Calculated properties

Crystal; Space group; Theory; Result
Ba2 Ge1 Sn1 Zn2; P-6m2; PET-MAD-S 1.6 (machine-learned potential); "conventional cell volume 177.1 Å³; number of formula units Z 1; volume per atom 29.52 Å³"
C16H8N6; P21/c; r²SCAN+rVV10; "cell volume V 637.2 Å³; number of formula units Z 2; volume per atom 10.62 Å³"